{"formula": "Eu2SnO4", "sg": "Pbam", "xc": "r2SCAN", "unsigned on-site spin magnetic moment (Eu, w/ SOC) [Bohr magnetons]": 6.59, "net spin magnetic moment including spin–orbit interaction [μB per formula unit]": 13.80}
{"formula": "CrRu2Ir5", "sg": "Fmm2", "xc": "r2SCAN", "unsigned on-site spin magnetic moment (Cr, w/ SOC) [Bohr magnetons]": 2.44, "unsigned on-site spin magnetic moment (Ru, w/ SOC) [Bohr magnetons]": 0.28}
{"formula": "Tl2UPuS4", "sg": "#10", "xc": "r2SCAN+rVV10", "unsigned on-site spin magnetic moment (U, w/ SOC) [Bohr magnetons]": 2.26, "unsigned on-site spin magnetic moment (Pu, w/ SOC) [Bohr magnetons]": 4.63}
{"formula": "Tl3Pb2NpSe6", "sg": "C2/m", "xc": "r2SCAN+rVV10", "unsigned on-site spin magnetic moment (Np, w/ SOC) [Bohr magnetons]": 2.53}
{"formula": "VCoIr6", "sg": "P4/mmm", "xc": "r2SCAN", "unsigned on-site spin magnetic moment (Co, w/ SOC) [Bohr magnetons]": 2.10}
{"formula": "Hg2PuCl8", "sg": "#2", "xc": "r2SCAN+rVV10", "unsigned on-site spin magnetic moment (Pu, w/ SOC) [Bohr magnetons]": 3.67, "net spin magnetic moment including spin–orbit interaction [μB per formula unit]": 3.86}
{"formula": "VW2Se4S2", "sg": "#156", "xc": "r2SCAN+rVV10", "unsigned on-site spin magnetic moment (V, w/ SOC) [Bohr magnetons]": 1.01, "net spin magnetic moment including spin–orbit interaction [μB per formula unit]": 1.04}
{"formula": "TiNi4Ir", "sg": "#216", "xc": "r2SCAN", "unsigned on-site spin magnetic moment (Ti, w/ SOC) [Bohr magnetons]": 0.27, "unsigned on-site spin magnetic moment (Ni, w/ SOC) [Bohr magnetons]": 0.43, "unsigned on-site spin magnetic moment (Ir, w/ SOC) [Bohr magnetons]": 0.33, "net spin magnetic moment including spin–orbit interaction [μB per formula unit]": 1.49}
{"formula": "Li4YPu3S8", "sg": "R-3m", "xc": "r2SCAN", "unsigned on-site spin magnetic moment (Pu, w/ SOC) [Bohr magnetons]": 4.54, "net spin magnetic moment including spin–orbit interaction [μB per formula unit]": 14.55}
{"formula": "NiPt", "sg": "#65", "xc": "r2SCAN", "unsigned on-site spin magnetic moment (Pt, w/ SOC) [Bohr magnetons]": 0.28, "net spin magnetic moment including spin–orbit interaction [μB per formula unit]": 1.12}
{"formula": "Am(BF4)3", "sg": "#176", "xc": "r2SCAN", "unsigned on-site spin magnetic moment (Am, w/ SOC) [Bohr magnetons]": 5.35, "net spin magnetic moment including spin–orbit interaction [μB per formula unit]": 5.83}
{"formula": "Na2Tl2IrO6", "sg": "#12", "xc": "r2SCAN", "unsigned on-site spin magnetic moment (Ir, w/ SOC) [Bohr magnetons]": 0.44, "net spin magnetic moment including spin–orbit interaction [μB per formula unit]": 0.87}
{"formula": "Cs2TlRuF6", "sg": "#225", "xc": "r2SCAN", "unsigned on-site spin magnetic moment (Ru, w/ SOC) [Bohr magnetons]": 0.64, "net spin magnetic moment including spin–orbit interaction [μB per formula unit]": 0.99}
{"formula": "MnTa2Te4", "sg": "#12", "xc": "r2SCAN", "unsigned on-site spin magnetic moment (Mn, w/ SOC) [Bohr magnetons]": 4.27}
{"formula": "YBiPuO2", "sg": "#107", "xc": "r2SCAN", "unsigned on-site spin magnetic moment (Pu, w/ SOC) [Bohr magnetons]": 4.03, "net spin magnetic moment including spin–orbit interaction [μB per formula unit]": 4.71}
{"formula": "Fr2NbAt6", "sg": "#139", "xc": "r2SCAN+rVV10", "unsigned on-site spin magnetic moment (Nb, w/ SOC) [Bohr magnetons]": 0.90}
{"formula": "Rb2USb2Se6", "sg": "C2/m", "xc": "r2SCAN+rVV10", "unsigned on-site spin magnetic moment (U, w/ SOC) [Bohr magnetons]": 1.85}
{"formula": "CoPt2", "sg": "#63", "xc": "r2SCAN", "unsigned on-site spin magnetic moment (Co, w/ SOC) [Bohr magnetons]": 2.23, "unsigned on-site spin magnetic moment (Pt, w/ SOC) [Bohr magnetons]": 0.35, "net spin magnetic moment including spin–orbit interaction [μB per formula unit]": 2.80}
{"formula": "CrZr3Te8", "sg": "R-3m", "xc": "r2SCAN+rVV10", "unsigned on-site spin magnetic moment (Cr, w/ SOC) [Bohr magnetons]": 3.11}
{"formula": "Ba2CaOsO6", "sg": "#225", "xc": "r2SCAN", "unsigned on-site spin magnetic moment (Os, w/ SOC) [Bohr magnetons]": 0.85, "net spin magnetic moment including spin–orbit interaction [μB per formula unit]": 1.92}
{"formula": "Rb2NiI5", "sg": "#107", "xc": "r2SCAN+U+rVV10", "unsigned on-site spin magnetic moment (Ni, w/ SOC) [Bohr magnetons]": 1.31, "net spin magnetic moment including spin–orbit interaction [μB per formula unit]": 1.07}
{"formula": "VSbF5", "sg": "#15", "xc": "r2SCAN+U", "unsigned on-site spin magnetic moment (V, w/ SOC) [Bohr magnetons]": 2.24}
{"formula": "HfCuAl", "sg": "#38", "xc": "r2SCAN", "unsigned on-site spin magnetic moment (Hf, w/ SOC) [Bohr magnetons]": 0.44, "net spin magnetic moment including spin–orbit interaction [μB per formula unit]": 0.84}
{"formula": "Sr2CrWO6", "sg": "#139", "xc": "r2SCAN+U", "unsigned on-site spin magnetic moment (Cr, w/ SOC) [Bohr magnetons]": 2.32, "unsigned on-site spin magnetic moment (W, w/ SOC) [Bohr magnetons]": 0.39}
{"formula": "La2WCrC3", "sg": "#8", "xc": "r2SCAN", "unsigned on-site spin magnetic moment (Cr, w/ SOC) [Bohr magnetons]": 1.62}
{"formula": "FeRh2Pt6", "sg": "#136", "xc": "r2SCAN", "unsigned on-site spin magnetic moment (Fe, w/ SOC) [Bohr magnetons]": 3.50, "unsigned on-site spin magnetic moment (Rh, w/ SOC) [Bohr magnetons]": 0.49, "unsigned on-site spin magnetic moment (Pt, w/ SOC) [Bohr magnetons]": 0.20, "net spin magnetic moment including spin–orbit interaction [μB per formula unit]": 5.48}
{"formula": "YbNiAl2", "sg": "Cmcm", "xc": "r2SCAN", "unsigned on-site spin magnetic moment (Yb, w/ SOC) [Bohr magnetons]": 0.17}
{"formula": "HfTiFe", "sg": "#74", "xc": "r2SCAN", "unsigned on-site spin magnetic moment (Hf, w/ SOC) [Bohr magnetons]": 0.35, "unsigned on-site spin magnetic moment (Ti, w/ SOC) [Bohr magnetons]": 0.64, "unsigned on-site spin magnetic moment (Fe, w/ SOC) [Bohr magnetons]": 2.01, "net spin magnetic moment including spin–orbit interaction [μB per formula unit]": 0.27}
{"formula": "Ba2LaOsO6", "sg": "#12", "xc": "r2SCAN", "unsigned on-site spin magnetic moment (Os, w/ SOC) [Bohr magnetons]": 1.32}
{"formula": "Ta3VSe6", "sg": "#182", "xc": "r2SCAN", "unsigned on-site spin magnetic moment (V, w/ SOC) [Bohr magnetons]": 2.03}
{"formula": "MnTaWO6", "sg": "#102", "xc": "r2SCAN+U", "unsigned on-site spin magnetic moment (Mn, w/ SOC) [Bohr magnetons]": 4.13, "unsigned on-site spin magnetic moment (W, w/ SOC) [Bohr magnetons]": 0.45}
{"formula": "HfCo4Al3", "sg": "P4/mmm", "xc": "r2SCAN", "unsigned on-site spin magnetic moment (Co, w/ SOC) [Bohr magnetons]": 0.88}